* C10H16N10S2Zn [C2/c]: r2SCAN+rVV10 H 1s electron count per atom (filled states) 0.6, centroid of the occupied H 1s PDOS (E_VBM = 0) -5.35 eV, S 3p electron count per atom (filled states) 4.3, centroid of the occupied S 3p PDOS (E_VBM = 0) -1.45 eV
* BaPbF4 [P4/mmm]: r2SCAN Ba 5p electron count per atom (filled states) 5.9, centroid of the occupied Ba 5p PDOS (E_VBM = 0) -9.48 eV, Pb 6s electron count per atom (filled states) 1.9, centroid of the occupied Pb 6s PDOS (E_VBM = 0) -4.40 eV, Pb 6p electron count per atom (filled states) 0.7, centroid of the occupied Pb 6p PDOS (E_VBM = 0) -3.03 eV
* NaLiZn2H6 [C2/c]: r2SCAN Zn 3d electron count per atom (filled states) 10, centroid of the occupied Zn 3d PDOS (E_VBM = 0) -5.29 eV, H 1s electron count per atom (filled states) 1.6, centroid of the occupied H 1s PDOS (E_VBM = 0) -2.20 eV
* MnNi2PdPt [P21/m]: r2SCAN Mn 3d electron count per atom (filled states) 5.5, Mn 3d-band center vs. E_F (occupied states) -2.76 eV, Ni 3d electron count per atom (filled states) 8.8, Ni 3d-band center vs. E_F (occupied states) -1.96 eV, Pd 4d electron count per atom (filled states) 9.3, Pd 4d-band center vs. E_F (occupied states) -3.16 eV
* Zr2Cu4As5 [I4/mmm]: r2SCAN As 4p electron count per atom (filled states) 3.8, As 4p-band center vs. E_F (occupied states) -4.31 eV
* ZnIn2Sn [P4/mmm]: r2SCAN Sn 5s electron count per atom (filled states) 1.6, Sn 5s-band center vs. E_F (occupied states) -6.44 eV, Sn 5p electron count per atom (filled states) 2.3, Sn 5p-band center vs. E_F (occupied states) -3.23 eV
* ScMn4Ge6 [I-42m]: r2SCAN Ge 4p electron count per atom (filled states) 2.8, Ge 4p-band center vs. E_F (occupied states) -3.43 eV
* Ba2NiPd3Sn4 [P-4m2]: r2SCAN Ba 5p electron count per atom (filled states) 6.0, Ba 5p-band center vs. E_F (occupied states) -13.44 eV, Ni 3d electron count per atom (filled states) 9.0, Ni 3d-band center vs. E_F (occupied states) -1.44 eV, Pd 4d electron count per atom (filled states) 9.4, Pd 4d-band center vs. E_F (occupied states) -3.17 eV